First-principles data

When CrGePO (#129) is calculated with r2SCAN meta-GGA, the largest magnetic moment from the spin density integrated over an atomic sphere is 2.93 Bohr magnetons.
We ran r2SCAN meta-GGA on NiCu₇ (#225) and found that its phonon energy ħω below which 50% of the resistivity ρ(77 K) arises is 18 meV.
We ran r2SCAN meta-GGA on Mg₃AgAu (#12) and found that its Im ε_inter at ħω = 0.5 eV is 102, its Im ε_inter at ħω = 0.75 eV is 41, its Im ε_inter at ħω = 1 eV is 28, its Im ε_inter at ħω = 1.25 eV is 24, its Im ε_inter at ħω = 1.5 eV is 26 and its Im ε_inter at ħω = 2 eV is 15.
We ran r2SCAN meta-GGA on AgCu₂TiS₄ (#121) and found that its average Ag Bader charge is 0.47 e, its average Cu Bader charge is 0.64 e, its average Ti Bader charge is 1.77 e and its average S Bader charge is -0.88 e.
We ran DFT-LDA on La₃IrAu (#63) and found that its electronic DOS in a window of about ±0.4 eV centered on the Fermi energy is 0.959 states/eV per atom.
We ran r2SCAN meta-GGA on ScHf (#187) and found that its average formation energy E_f for a vacancy set is 2.50 eV.
When Sc₂Zn₁₅Al₂ (#166) is calculated with r2SCAN meta-GGA, the average Sc Bader charge is 1.51 e, the average Zn Bader charge is -0.26 e and the average Al Bader charge is 0.43 e.
We ran r2SCAN meta-GGA on HfNbCu2Si4 (P4mm) and found that its reflectance at 450 nm is 51 %, its reflectance at 550 nm is 52 %, its reflectance at 633 nm is 60 % and its reflectance at 650 nm is 59 %.